Task: estimate the vdW-DF3-opt2 result for RbLaSTe [R3m].
Answer: unit-cell volume (hexagonal axes, 12 atoms) 416.5 Å³

Task: estimate the GFN1-xTB (tight binding) result for 2H-gallium(III) phosphide.
Answer: unit-cell volume (4 atoms) 90.16 Å³ and volume per atom 22.54 Å³

Task: estimate the PET-OMat-S (machine-learned potential) result for WTa2V3C3 [P3m1].
Answer: unit-cell volume (9 atoms) 110.1 Å³

Q: What does r2SCAN+U give for CdFe4O12V2 [#64]?
A: The unit-cell volume is 927.2 Å³ and the number of formula units Z is 4.

Q: What does N12 give for AlAsInP [#156]?
A: The unit-cell volume is 94.35 Å³, the number of formula units Z is 1 and the volume per atom is 23.59 Å³.

Task: estimate the GGA-PBEsol result for CsF6InSn [#149].
Answer: unit-cell volume (Z = 1) 206.1 Å³ and volume per atom 22.90 Å³

Q: What does r2SCAN+rVV10 give for Au5Ge2Te7 [#5]?
A: The unit-cell volume (Z = 2) is 833.6 Å³ and the volume per atom is 29.77 Å³.

Q: What does GGA-PBEsol give for CoMo [#166] (remark: not the ground state)?
A: The unit-cell volume (hexagonal axes) is 76.94 Å³ and the number of formula units Z is 3.

Task: estimate the SG4 result for Be4Mg2Se3Te3 [#156].
Answer: unit-cell volume 268.7 Å³, number of atoms in the cell 12 and volume per atom 22.40 Å³

Task: estimate the PBE+D3 result for hexagonal GeMn3.
Answer: unit-cell volume (Z = 2) 94.16 Å³

Task: estimate the DFT-LDA result for GeHfO8Sn2 [#35].
Answer: unit-cell volume 269.5 Å³ and number of formula units Z 2

Q: What does r²SCAN give for AgSe2Tm [#113]?
A: The unit-cell volume (8 atoms) is 193.1 Å³.